When tetragonal ordered Cd0.2Zn0.8Se in I-4, no. 82 is calculated with r2SCAN, the cell volume V is 476.4 Å³, the number of atoms in the cell is 20 and the volume per atom is 23.82 Å³.
We ran r²SCAN+U on tetragonal NiRhNbO6 in P42nm, no. 102 and found that its cell volume V (18 atoms) is 194.2 Å³.
We ran PBEsol on trigonal Ga5AlN4As2 in P3m1, no. 156 and found that its cell volume V is 174.9 Å³, its number of atoms in the cell is 12 and its volume per atom is 14.58 Å³.
When tetragonal LaC2 is calculated with r²SCAN+rVV10, the cell volume V is 101.7 Å³ and the number of formula units Z is 2.
When monoclinic Mg2NiGe in P21/m, no. 11 is calculated with r2SCAN, the cell volume V (8 atoms) is 132.3 Å³ and the volume per atom is 16.54 Å³.
When cubic Ru3Ge in Pm-3m, no. 221 is calculated with MS-B86bl (remark: doubtful), the cell volume V is 55.35 Å³ and the number of formula units Z is 1.
We ran LDA on MgIn2SnAs4 in I-42m and found that its cell volume V (16 atoms) is 440.6 Å³.
When orthorhombic Hf5ZrAlAs2 in Amm2, no. 38 is calculated with PBEsol, the cell volume V (Z = 2) is 345.0 Å³.